1. Au2MgO4 (C2/c): r2SCAN meta-GGA magnetic moment 0.00 μB per formula unit
2. Zn15Mg2Sr2 (R-3m): r2SCAN meta-GGA magnetic moment 0.00 μB per formula unit
3. Y2CaC6 (C2/m): DFT (PBEsol) magnetic moment 0.00 μB per formula unit
4. Ti2Ca2BaH14 (I4/mmm): r2SCAN meta-GGA magnetic moment 0.00 μB per formula unit
5. CuAuNi2 (P4/mmm): DFT (PBEsol) (remark: another spin order may be lower) magnetic moment 0.73 μB per formula unit
6. TiCaGe2Se6 (R3): r2SCAN meta-GGA magnetic moment 0.00 μB per formula unit
7. Mn5Cr2Ti10C2 (I4/mmm): r2SCAN meta-GGA (remark: the magnetic order is undecided) magnetic moment 0.00 μB per formula unit
8. CaCu3Ti4O12 (Im-3): DFT-LDA magnetic moment 0.00 μB per formula unit